At the r2SCAN+rVV10 with HSE06 band edges level, F on O's site in C10H14B2CdCl4N2O4 in P-1 (site 2i at 0.2 0.2 0.5, in equilibrium with the phases into which the crystal would decompose) (remark: further charges may be stable) shows an E_f(q = +1, E_F = E_VBM) of -1.06 eV.

At the r2SCAN with HSE06 band edges level, the Bi(Sc) defect in Bi3ScO6 in R-3 (3a site (0, 0, 0), most favorable growth conditions for the defect) (remark: further charges may be stable) shows an E_f(q = +2, E_F = E_VBM) of -1.72 eV.